DFT results

Within optB86b-vdW, BaSrZr2O6 in P-6m2, #187 (remark: doubtful: it includes the strain energy of another functional's geometry) is found to have an alloy formation enthalpy from the P63/mmc parent compounds BaZrO3 and SrZrO3 of 3.875 meV atom⁻¹.